Calculated properties

Formula, Space group, Method, Result
La3Cu2Ag4, C2/m, r2SCAN, conventional cell volume 423.5 Å³; number of formula units Z 2
YCuCr3O8, P3m1, PBE+U, conventional cell volume 154.7 Å³; number of atoms in the cell 13; volume per atom 11.90 Å³
Nb6CN2, P312, BEEF-vdW, conventional cell volume 123.5 Å³; number of formula units Z 1; volume per atom 13.73 Å³
La2Ga, Pnma, r2SCAN, conventional cell volume (Z = 4) 354.6 Å³
half-Heusler LiBeAs, -, r2SCAN+rVV10, conventional cell volume (12 atoms) 170.6 Å³
AgAl5, P2/m, PET-OMat-S (machine-learned potential), conventional cell volume (6 atoms) 100.1 Å³
LiSr4B3N6, Im-3m, BEEF-vdW, conventional cell volume (Z = 2) 424.7 Å³
chalcopyrite CdGeAs2, -, HSE06, conventional cell volume 405.0 Å³; number of atoms in the cell 16